crystal	functional	lowest polar vibration [cm⁻¹]
orthorhombic Gd2TiO5	derived from displacements and Berry phases for the dielectric response (r2SCAN)	86